crystal  space group  functional  result
Ba3SrGa  P42/mnm, no. 136  DFT (r2SCAN)  EFG tensor eigenvalue Vzz for Sr 5.45 ×10²¹ V/m²; Sr quadrupolar asymmetry parameter ηQ 0.47; absolute value of eQV_zz/h at the strontium nucleus 40.2 MHz; highest NQR transition frequency for Sr 6.58 MHz; EFG tensor eigenvalue Vzz for Ga 5.94 ×10²¹ V/m²; Ga quadrupolar asymmetry parameter ηQ 0.14
MnFe3Nb8O24  P1, no. 1  r2SCAN+U  EFG tensor eigenvalue Vzz for Mn 0.95 ×10²¹ V/m²; Mn quadrupolar asymmetry parameter ηQ 0.86; absolute value of eQV_zz/h at the manganese nucleus 7.60 MHz; highest NQR transition frequency for Mn 2.06 MHz
UBr2F  R3m  r2SCAN+rVV10  EFG tensor eigenvalue Vzz for F -4.82 ×10²¹ V/m²; F quadrupolar asymmetry parameter ηQ 0.01
Ti3ON3  I-43m  DFT (r2SCAN)  EFG tensor eigenvalue Vzz for Ti -3.75 ×10²¹ V/m²; Ti quadrupolar asymmetry parameter ηQ 0.02; absolute value of eQV_zz/h at the titanium nucleus 22.4 MHz; highest NQR transition frequency for Ti 4.80 MHz; EFG tensor eigenvalue Vzz for O 1.10 ×10²¹ V/m²; O quadrupolar asymmetry parameter ηQ 0.00
NaLi2IBr2  Cmc21, no. 36  r2SCAN+rVV10  EFG tensor eigenvalue Vzz for Na -0.64 ×10²¹ V/m²; Na quadrupolar asymmetry parameter ηQ 0.18; absolute value of eQV_zz/h at the sodium nucleus 1.60 MHz; highest NQR transition frequency for Na 0.805 MHz; EFG tensor eigenvalue Vzz for Li 0.039 ×10²¹ V/m²; Li quadrupolar asymmetry parameter ηQ 0.47
C9H7NO4Zn  C2/c, no. 15  r2SCAN+rVV10  EFG tensor eigenvalue Vzz for N -5.61 ×10²¹ V/m²; N quadrupolar asymmetry parameter ηQ 0.17; absolute value of eQV_zz/h at the nitrogen nucleus 2.77 MHz; highest NQR transition frequency for N 2.20 MHz; EFG tensor eigenvalue Vzz for Zn 5.03 ×10²¹ V/m²; Zn quadrupolar asymmetry parameter ηQ 0.63
YV4Fe8  I4/mmm, no. 139  DFT (r2SCAN)  EFG tensor eigenvalue Vzz for Y -0.05 ×10²¹ V/m²; Y quadrupolar asymmetry parameter ηQ 0.00; EFG tensor eigenvalue Vzz for V 2.98 ×10²¹ V/m²; V quadrupolar asymmetry parameter ηQ 0.64; absolute value of eQV_zz/h at the vanadium nucleus 3.74 MHz; highest NQR transition frequency for V 0.768 MHz
KZnNpO5  C2/c, no. 15  DFT (r2SCAN)  EFG tensor eigenvalue Vzz for K 3.31 ×10²¹ V/m²; K quadrupolar asymmetry parameter ηQ 0.36; absolute value of eQV_zz/h at the potassium nucleus 4.83 MHz; highest NQR transition frequency for K 2.47 MHz; EFG tensor eigenvalue Vzz for Zn 1.73 ×10²¹ V/m²; Zn quadrupolar asymmetry parameter ηQ 0.48
Zr4Sb2AsP  P-3m1, no. 164  DFT (r2SCAN)  EFG tensor eigenvalue Vzz for Sb -4.35 ×10²¹ V/m²; Sb quadrupolar asymmetry parameter ηQ 0.00; absolute value of eQV_zz/h at the antimony nucleus 57.1 MHz; highest NQR transition frequency for Sb 17.1 MHz; EFG tensor eigenvalue Vzz for As 1.64 ×10²¹ V/m²; As quadrupolar asymmetry parameter ηQ 0.00
Rb6VP4  P63mc, no. 186  r2SCAN+rVV10  EFG tensor eigenvalue Vzz for V 0.03 ×10²¹ V/m²
Y3RuAg  C2/m, no. 12  DFT (r2SCAN)  EFG tensor eigenvalue Vzz for Ru 13.6 ×10²¹ V/m²; Ru quadrupolar asymmetry parameter ηQ 0.71; absolute value of eQV_zz/h at the ruthenium nucleus 151 MHz; highest NQR transition frequency for Ru 41.9 MHz; EFG tensor eigenvalue Vzz for Ag 4.85 ×10²¹ V/m²; Ag quadrupolar asymmetry parameter ηQ 0.43
SbPOF8  P21/c, no. 14  r2SCAN+rVV10  EFG tensor eigenvalue Vzz for Sb 12.1 ×10²¹ V/m²; Sb quadrupolar asymmetry parameter ηQ 0.24; absolute value of eQV_zz/h at the antimony nucleus 158 MHz; highest NQR transition frequency for Sb 47.0 MHz; EFG tensor eigenvalue Vzz for P -4.79 ×10²¹ V/m²; P quadrupolar asymmetry parameter ηQ 0.04
AgCu5S4  Pmmn, no. 59  DFT (r2SCAN)  EFG tensor eigenvalue Vzz for Ag 1.52 ×10²¹ V/m²; Ag quadrupolar asymmetry parameter ηQ 0.47
Na4Sc3UTe8  R-3m, no. 166  r2SCAN+rVV10  EFG tensor eigenvalue Vzz for Sc -0.47 ×10²¹ V/m²; Sc quadrupolar asymmetry parameter ηQ 0.08; absolute value of eQV_zz/h at the scandium nucleus 2.52 MHz; highest NQR transition frequency for Sc 0.539 MHz
BaMgZn2Ga2  P-3m1, no. 164  DFT (r2SCAN)  EFG tensor eigenvalue Vzz for Ga 6.54 ×10²¹ V/m²; Ga quadrupolar asymmetry parameter ηQ 0.00; absolute value of eQV_zz/h at the gallium nucleus 27.0 MHz; highest NQR transition frequency for Ga 13.5 MHz
ErPtGe  Pnma, no. 62  DFT (r2SCAN)  EFG tensor eigenvalue Vzz for Ge 6.87 ×10²¹ V/m²; Ge quadrupolar asymmetry parameter ηQ 0.15; absolute value of eQV_zz/h at the germanium nucleus 32.6 MHz; highest NQR transition frequency for Ge 5.42 MHz
C28H22Cl2CuN6O2S2  P-1, no. 2  r2SCAN+rVV10  EFG tensor eigenvalue Vzz for Cu -4.54 ×10²¹ V/m²; Cu quadrupolar asymmetry parameter ηQ 0.22; absolute value of eQV_zz/h at the copper nucleus 24.2 MHz; highest NQR transition frequency for Cu 12.2 MHz; EFG tensor eigenvalue Vzz for O -8.41 ×10²¹ V/m²; O quadrupolar asymmetry parameter ηQ 0.95
BiCuRuO5  C2/c, no. 15  r2SCAN+U  EFG tensor eigenvalue Vzz for Bi -44.3 ×10²¹ V/m²; Bi quadrupolar asymmetry parameter ηQ 0.74; absolute value of eQV_zz/h at the bismuth nucleus 452 MHz; highest NQR transition frequency for Bi 71.8 MHz; EFG tensor eigenvalue Vzz for Cu 5.58 ×10²¹ V/m²; Cu quadrupolar asymmetry parameter ηQ 0.57
YMnFeP2  I-4m2, no. 119  DFT (r2SCAN)  EFG tensor eigenvalue Vzz for Y -3.26 ×10²¹ V/m²; Y quadrupolar asymmetry parameter ηQ 0.32; EFG tensor eigenvalue Vzz for Mn -1.27 ×10²¹ V/m²; Mn quadrupolar asymmetry parameter ηQ 0.75; absolute value of eQV_zz/h at the manganese nucleus 10.1 MHz; highest NQR transition frequency for Mn 2.80 MHz
Pb3Ga3Ge2SbO14  P321, no. 150  DFT (r2SCAN)  EFG tensor eigenvalue Vzz for Ge -6.02 ×10²¹ V/m²; Ge quadrupolar asymmetry parameter ηQ 0.00; absolute value of eQV_zz/h at the germanium nucleus 28.5 MHz; highest NQR transition frequency for Ge 4.75 MHz; EFG tensor eigenvalue Vzz for Sb -3.74 ×10²¹ V/m²; Sb quadrupolar asymmetry parameter ηQ 0.00
Ra3Sb2S8  P-3m1, no. 164  r2SCAN+rVV10  EFG tensor eigenvalue Vzz for Sb -0.45 ×10²¹ V/m²; Sb quadrupolar asymmetry parameter ηQ 0.00; absolute value of eQV_zz/h at the antimony nucleus 5.89 MHz; highest NQR transition frequency for Sb 1.77 MHz
Ba3Mn2TiO9  P63/mmc, no. 194  r2SCAN+U  EFG tensor eigenvalue Vzz for Mn -0.74 ×10²¹ V/m²; Mn quadrupolar asymmetry parameter ηQ 0.00; absolute value of eQV_zz/h at the manganese nucleus 5.94 MHz; highest NQR transition frequency for Mn 1.78 MHz; EFG tensor eigenvalue Vzz for Ti 1.02 ×10²¹ V/m²; Ti quadrupolar asymmetry parameter ηQ 0.00
C13H14Br2Ti  C2/c  r2SCAN+rVV10  EFG tensor eigenvalue Vzz for Ti -0.43 ×10²¹ V/m²; Ti quadrupolar asymmetry parameter ηQ 0.97; absolute value of eQV_zz/h at the titanium nucleus 2.57 MHz; highest NQR transition frequency for Ti 0.494 MHz; EFG tensor eigenvalue Vzz for Br 22.4 ×10²¹ V/m²; Br quadrupolar asymmetry parameter ηQ 0.67
Zr2Ta4Zn3C3  C2/c, no. 15  DFT (r2SCAN)  EFG tensor eigenvalue Vzz for Zr 9.50 ×10²¹ V/m²; Zr quadrupolar asymmetry parameter ηQ 0.18; absolute value of eQV_zz/h at the zirconium nucleus 40.4 MHz; highest NQR transition frequency for Zr 12.1 MHz